Calculated properties

Within r²SCAN, Y5Ge3 (P63/mcm) (300 K) (remark: metallic, and in good metals electrons carry most of the heat; the lattice part leaves out scattering by electrons, so may be too high) is found to have a Wiedemann–Franz electronic thermal conductivity at 300 K of 5.9 W/m·K, a lattice component of thermal conductivity (κl) of 3.8 W/m·K, a kL (no isotope scattering) of 3.9 W/m·K, a lattice contribution to the thermal conductivity with 100 nm grains of 2.8 W/m·K, a thermal diffusivity of the lattice of 2.4 mm²/s, an isochoric volumetric heat capacity of 1.58 MJ/(m³ K) and a Cv-weighted anharmonic phonon linewidth as % of frequency of 0.92. Within r²SCAN, V3W5 (Im-3m) (remark: metallic, and in good metals electrons carry most of the heat) is found to have a Wiedemann–Franz electronic thermal conductivity at 300 K of 150 W/m·K, a bulk-to-shear modulus ratio of 2.77, a longitudinal speed of sound of 5.23 km s⁻¹, a shear wave velocity of 2.58 km s⁻¹, an average speed of sound of 2.90 km s⁻¹, a Debye temperature of 352 K and a minimum lattice thermal conductivity κ_min of 0.96 W/m·K. AuSn (P21/m) was studied in r²SCAN (remark: metallic, and in good metals electrons carry most of the heat), where its Wiedemann–Franz electronic thermal conductivity at 300 K equals 56 W/m·K, its bulk-to-shear modulus ratio equals 4.07, its longitudinal speed of sound equals 2.99 km s⁻¹, its shear wave velocity equals 1.29 km s⁻¹, its average speed of sound equals 1.45 km s⁻¹, its Debye temperature equals 154 K and its minimum lattice thermal conductivity κ_min equals 0.39 W/m·K. Within r²SCAN, AlB2-type U2Ti (remark: metallic, and in good metals electrons carry most of the heat) is found to have a κe at 300 K (Wiedemann–Franz, PBEsol+SOC) of 11 W/m·K, a bulk-to-shear modulus ratio of 1.00, a longitudinal speed of sound of 4.49 km s⁻¹, a shear wave velocity of 2.94 km s⁻¹, an average speed of sound of 3.22 km s⁻¹, a Debye temperature of 365 K and a minimum lattice thermal conductivity κ_min of 0.84 W/m·K. Within r²SCAN, YPd2O4 (I41/a) (remark: metallic, and in good metals electrons carry most of the heat) is found to have a Wiedemann–Franz electronic thermal conductivity at 300 K of 22 W/m·K, a bulk-to-shear modulus ratio of 2.62, a longitudinal speed of sound of 6.00 km s⁻¹, a shear wave velocity of 3.02 km s⁻¹, an average speed of sound of 3.38 km s⁻¹, a Debye temperature of 442 K and a minimum lattice thermal conductivity κ_min of 1.3 W/m·K. Within r²SCAN, Mo6GaSi (Pm-3) (remark: metallic, and in good metals electrons carry most of the heat) is found to have a Wiedemann–Franz electronic thermal conductivity at 300 K of 40 W/m·K, a bulk-to-shear modulus ratio of 1.86, a longitudinal speed of sound of 6.80 km s⁻¹, a shear wave velocity of 3.81 km s⁻¹, an average speed of sound of 4.24 km s⁻¹, a Debye temperature of 514 K and a minimum lattice thermal conductivity κ_min of 1.3 W/m·K. Within r²SCAN, Sc2Ru3Sn (Cmmm) (remark: metallic, and in good metals electrons carry most of the heat) is found to have a Wiedemann–Franz electronic thermal conductivity at 300 K of 64 W/m·K, a bulk-to-shear modulus ratio of 2.16, a longitudinal speed of sound of 5.62 km s⁻¹, a shear wave velocity of 3.01 km s⁻¹, an average speed of sound of 3.36 km s⁻¹, a Debye temperature of 395 K and a minimum lattice thermal conductivity κ_min of 1.0 W/m·K. LaMgAg2In2 (P-3m1) was studied in r²SCAN (remark: metallic, and in good metals electrons carry most of the heat), where its Wiedemann–Franz electronic thermal conductivity at 300 K equals 22 W/m·K, its bulk-to-shear modulus ratio equals 2.65, its longitudinal speed of sound equals 3.68 km s⁻¹, its shear wave velocity equals 1.85 km s⁻¹, its average speed of sound equals 2.07 km s⁻¹, its Debye temperature equals 214 K and its minimum lattice thermal conductivity κ_min equals 0.49 W/m·K.